Computed values

With r2SCAN+rVV10, we obtain for Rb2ThPuS4 in P2/m a mean Bader basin volume (Rb) of 27.7 Å³, a mean Bader basin volume (Th) of 21.8 Å³, a mean Bader basin volume (Pu) of 22.2 Å³ and a mean Bader basin volume (S) of 32.5 Å³.
With r2SCAN+U, we obtain for Fe2B2O5(10-1) in P-1 (O termination above Fe, B and 2 O) a surface energy of 0.6 J/m2.
With HSE06+D3, we obtain for Bi2Sn2Te2Se3 in P-3m1 a volume of 29 Å³/atom.
With r2SCAN, we obtain for Cs3CeF7 in Cm an energy above hull of 0.0 meV/atom, a cohesive energy of 4.60 eV/atom and a density of 4.17 g/cm³.
Calculations on O-site C in In2TeO6 in P321 (site 6g at 0.09 0.21 0.22) with HSE06 (remark: further charges may be stable) yield a transition level above valence band (+4/+2) of 2.52 eV, a transition level below conduction band (+4/+2) of 0.57 eV, a transition level above valence band (+2/0) of 2.72 eV and a transition level below conduction band (+2/0) of 0.36 eV.
With r2SCAN+SOC, we obtain for IrBiP in P21/c (remark: The undoped crystal's own electrons and holes change the coefficient by 10 μV/K or more up to 10¹⁸ per cm³ at 300 K, up to 10¹⁹ at 600 K and up to 10²⁰ at 900 K, and the second set's often at heavier doping and lower temperature too. Those values, of which some even have their sign reversed, hang on the gap, and on giving electrons and holes the same relaxation time. r2SCAN usually makes a gap too narrow. HSE06 gives these bands a gap of 0.44 eV) a undoped carriers of each sign (300 K) of 2.9e+17 per cm³, a undoped carriers of each sign (600 K) of 8.7e+18 per cm³ and a undoped carriers of each sign (900 K) of 3.8e+19 per cm³.
In the lab, ZnSe (F-43m) shows an electronic permittivity of 5.7. Calculations on wurtzite ZnSe in P63mc with r2SCAN yield a strongest Raman line of 202 cm-1, a strongest Raman line percent of area of 46, a strongest Raman line efficiency of 12 ×10⁻⁹ per cm per sr, a total Raman efficiency of 25 ×10⁻⁹ per cm per sr and a mean electronic permittivity of 6.30.
With r2SCAN+rVV10, we obtain for melt-quenched amorphous Se0.49Ge0.28Si0.23 (remark: a learned potential made the glass; this method failed its lab check; its conductivities tend to be low) a Allen-Feldman thermal conductivity (100 K) of 0.157 W/(m K), a Allen-Feldman thermal conductivity (150 K) of 0.170 W/(m K), a Allen-Feldman thermal conductivity (200 K) of 0.175 W/(m K), a Allen-Feldman thermal conductivity (250 K) of 0.179 W/(m K), a Allen-Feldman thermal conductivity (400 K) of 0.182 W/(m K) and a Allen-Feldman thermal conductivity (500 K) of 0.183 W/(m K).